- triclinic C14H14Cl2HgN2O [P-1]: PBEsol+D3(BJ) (remark: doubtful) conduction-band effective mass 3.81 m₀
- Tl2AgF6 [P42/mnm]: r²SCAN optical dielectric constant (real part, 633 nm) 1.1, imaginary part of the dielectric function at 633 nm 1.3
- spinel ZnGa2O4 [Fd-3m]: r²SCAN magnetic moment 0.0 μB per atom
- Ca2Pd4GaGe3 [P-4m2]: r²SCAN color coordinate L* 87, colour parameter a* -3, b* 13, chroma (C*ab) 13
- tetragonal UGeS [P4/nmm], (0 0 1) surface, terminated by S over U: r²SCAN sphere-integrated magnetic moment of the topmost uranium atoms 2.23 μ_B
- Sr3SiH2 [Cmcm]: r²SCAN+rVV10 shifted to the HSE06 gap n (E ∥ a, λ = 589 nm) 2.89, real part of the refractive index for E ∥ b at 589 nm 4.58, refractive index nc at 589 nm 2.81
- rhombohedral Sn2TeS [R-3m]: r²SCAN+rVV10 absorption cross section per particle volume (C_abs/V) for a small sphere immersed in water, 400 to 700 nm 8.3 μm²/μm³, absorption cross section per particle volume (C_abs/V) for a small sphere immersed in water, 700 to 1350 nm 1.8 μm²/μm³
- rhombohedral Ca2Ga4SO7 [R3m]: GGA-PBEsol mean atomic volume 12 A^3/atom
- tetragonal LaAgOS [P4/nmm]: r²SCAN with spin–orbit coupling intrinsic conductivity per unit relaxation time (σ/τ) at T = 900 K 9.9e-05 ×10¹⁸ per Ω m s
- ScIn3S6 [P21/m], at 300 K: r²SCAN κL ∥ a (within one 100 nm grain) 1.0 W/m-K, intragrain lattice thermal conductivity along b for a grain size of 100 nm 1.4 W/m-K, grain-interior phonon thermal conductivity parallel to c at 100 nm grain size 0.61 W/m-K
- monoclinic Ba4PtTeI2 [P2/m]: GGA-PBEsol D(E) averaged from about 0.2 eV below to about 0.2 eV above EF 0.783 states/eV per atom
- triclinic CuRuO(AsO4) [P-1]: r²SCAN d ln μ/d ln V of the magnetic moment μ 0.37, inverse volume compressibility 128 GPa
- orthorhombic FeSc3O6 [Pcca]: r²SCAN+U ρ 4.13 g/cc, energy relative to competing phases 23 meV atom⁻¹
- Ta3Pt [Pm-3n], Pd substituting for Pt, 1 in 8: r²SCAN+SOC D(E) averaged from about 0.4 eV below to about 0.4 eV above EF 0.913 states/eV per atom
- cubic La5Ru3Ga2 [I213]: r²SCAN EPC constant λ 0.77, share of the total EPC constant due to the three lowest-frequency phonon branches 10 %, critical temperature for superconductivity 3.5 K, Tc (anisotropic) 3.7 K, McMillan superconducting critical temperature 3.8 K, Tc (Allen-Dynes) 3.9 K
- Y6RhPt5 [Immm]: r²SCAN intraband plasma frequency 5.80 eV, root-mean-square Fermi velocity 7.55 ×10⁵ m/s, electrical resistivity times electron MFP 11.4 ×10⁻¹⁶ Ω m², lowest Drude plasma frequency 5.44 eV, largest principal value of ωp 6.37 eV, product of bulk resistivity and mean free path (ρ0λ) along the optimal axis 9.71 ×10⁻¹⁶ Ω m²
- hexagonal AcSn5 [P6/mmm]: r²SCAN magnetic moment 0.0 μB per atom
- Er2Ni2Al [Immm]: r²SCAN mean atomic volume 18 A^3/atom
- hexagonal ZrPtAl [P-62c], neutral Zr antisite on the Pt site (next to 6 Al and 3 Zr), 36-atom cell, from the pure elements: r²SCAN+SOC (remark: doubtful: it includes the strain energy of another functional's geometry) energy of formation 4.2 eV
- orthorhombic Sr2MgZrS5 [Cmc21]: r²SCAN shear modulus μ 25.2 GPa, E-modulus 62.1 GPa, ν 0.23, ρ 3.51 g/cc, inverse volume compressibility 37.0 GPa, universal anisotropy index A^U 0.73
- monoclinic PtPdIn [C2/m], (0 1 0) surface, 6.2 Å film: HSE calculated band-gap energy 0.0 eV
- YPd2Ga5 [Immm]: r²SCAN mean atomic volume 18 A^3/atom
- monoclinic C10H8Er2N4O14S [C2/c]: r²SCAN+rVV10 electron effective mass along [001] 4.2 m₀, electron effective mass along the b axis 11 m₀
- BOF [Cm]: r²SCAN+rVV10 (remark: elastically unstable) second-order elastic constant C44 5.4 GPa, second-order elastic constant C55 13.3 GPa, second-order elastic constant C66 -5.5 GPa, second-order elastic constant C15 -2.0 GPa, second-order elastic constant C25 0.7 GPa, second-order elastic constant C35 0.2 GPa